Simulation summary

| crystal | symmetry | case | method | result |
|---|---|---|---|---|
| monoclinic SrN | C2/m | at a temperature of 300 K | r²SCAN | cubic forces at classical thermal displacements percent of harmonic 21; tunnelling percent of conductivity 4 |
| triclinic BaSr₂Si₃O₉ | P1̄ | at a temperature of 300 K | r²SCAN | cubic forces at classical thermal displacements percent of harmonic 14; four phonon percent of heat carrying phonons scattering 11; tunnelling percent of conductivity 21 |
| rhombohedral MgMnSe₂ | R3m | at a temperature of 300 K | r²SCAN+rVV10 | cubic forces at classical thermal displacements percent of harmonic 23; four phonon percent of heat carrying phonons scattering 21; tunnelling percent of conductivity 1 |
| B-type AlP3O9 | P21/c | at 600 K | r²SCAN | cubic forces at classical thermal displacements percent of harmonic 17; four phonon percent of heat carrying phonons scattering 31; tunnelling percent of conductivity 42 |
| monoclinic MnGaIrO₆ | C2/c | at a temperature of 300 K | r²SCAN+U | cubic forces at classical thermal displacements percent of harmonic 15; four phonon percent of heat carrying phonons scattering 4; tunnelling percent of conductivity 3 |
| delafossite CuFeO2 | R-3m | at 600 K | r²SCAN+U | cubic forces at classical thermal displacements percent of harmonic 27; four phonon percent of heat carrying phonons scattering 27; tunnelling percent of conductivity 3 |
| ZnCoTeO6 | P-31c | at 600 K | r²SCAN+U | cubic forces at classical thermal displacements percent of harmonic 19; four phonon percent of heat carrying phonons scattering 13; tunnelling percent of conductivity 15 |
| Cu2As2O7 | C2/c | at 300 K | r²SCAN | cubic forces at classical thermal displacements percent of harmonic 16 |
| calcite-type GaBO₃ | - | at a temperature of 300 K | r²SCAN | cubic forces at classical thermal displacements percent of harmonic 12; four phonon percent of heat carrying phonons scattering 3; tunnelling percent of conductivity 2 |
| Ti₂AlC MAX phase | P6₃/mmc | at a temperature of 300 K | r²SCAN | cubic forces at classical thermal displacements percent of harmonic 12; four phonon percent of heat carrying phonons scattering 15; tunnelling percent of conductivity 0.00 |
| rhombohedral HfSnO₃ | R3̄ | at a temperature of 600 K | r²SCAN+rVV10 | cubic forces at classical thermal displacements percent of harmonic 23; four phonon percent of heat carrying phonons scattering 10; tunnelling percent of conductivity 5 |
| L12 TiPt₃ | Pm3̄m | at a temperature of 600 K | r²SCAN | cubic forces at classical thermal displacements percent of harmonic 24; four phonon percent of heat carrying phonons scattering 15; tunnelling percent of conductivity 6 |